Calculated properties

formula & symmetry & system & method & remark & result \\
\hline
BeSiSb2 & Fdd2 & - & DFT-HSE06 & - & calculated band-gap energy 1.0 eV \\
LaVO2(IO3)4·H2O & P2_1 & - & DFT-r2SCAN & - & hole eff. mass (11° from ab-plane normal) 5.6 m_0; effective hole mass along a direction 11° from the a axis 14 m_0; m*_h,b 14 m_0 \\
Ga0.5625Al0.4375Sb/GaSb0.875As0.125 heterojunction, strained to GaSb (001) & - & - & HSE06+SOC & - & ΔE_c (second layer relative to the first layer) -0.499 eV; ΔE_v (first layer relative to the second layer) -0.183 eV; calculated E_g(first layer) 1.120 eV; calculated E_g(second layer) 0.438 eV \\
ordered AgSn0.5Ge0.5S2 & Pmn2_1 & In-on-Sn substitution & r²SCAN with HSE06 band edges & - & no. of unpaired electrons for defect charge +1 0.00; no. of unpaired electrons for defect charge 0 1; no. of unpaired electrons for defect charge -1 0.00 \\
MgBeSe2 & Cm & - & DFT-r2SCAN & - & B_0 62 GPa \\
LaGaZn & C2/m & using the LaGaAl cell parameters & DFT (LDA) & - & N(E) within ~0.2 eV of E_F 0.683 states/eV per atom \\
Bi3HfIr4O14 & R-3m & (21-31) surface & DFT-r2SCAN & - & surface energy per unit area 1.3 J m-2 \\
AgAuCl4 & C2/c & interstitial H & r²SCAN+rVV10 with HSE06 band edges & - & no. of unpaired electrons for defect charge +1 0.00; no. of unpaired electrons for defect charge 0 1; no. of unpaired electrons for defect charge -1 0.00 \\
TiTa2Nb2 & C2/m & - & DFT-r2SCAN & - & L* (CIELAB colour) 75; CIE a* 6; CIELAB b* (+ yellow, − blue) -1; CIELAB chroma 6 \\
TiV2O6 & Cm & - & r²SCAN+U & - & V_zz(Ti) 5.50 ×10²¹ V/m²; electric field gradient asymmetry η at the titanium nucleus 0.75; absolute value of eQV_zz/h at the titanium nucleus 32.9 MHz; highest Ti NQR frequency 6.62 MHz \\
Fm-3m ScSb(100)/I4/mmm Ba2ZrO4(001) stack & - & - & r²SCAN+rVV10 with HSE06 band edges & this method failed a lab check: a barrier's change between two metals on one substrate & electron injection barrier 0.29 eV; hole injection barrier 4.32 eV \\
SrMgHg2In2 & P-3m1 & - & PET-OMat-S (machine-learned potential) & - & formation energy -0.3 eV atom⁻¹ \\